Simulation summary

| Compound | Symmetry | Functional | Result |
|---|---|---|---|
| Co$_3$Ga intermetallic | #194 | r²SCAN | mass density 8.99 g/cm^3; energy relative to competing phases 82 meV per atom; atomisation energy per atom 4.27 eV/atom; DOS(E$_F$) 1.18 per eV per atom |
| lithium scandium fluoride (Li$_4$ScF$_7$) | #2 | r²SCAN | mass density 2.46 g/cm^3; energy relative to competing phases 96 meV per atom; atomisation energy per atom 4.82 eV/atom |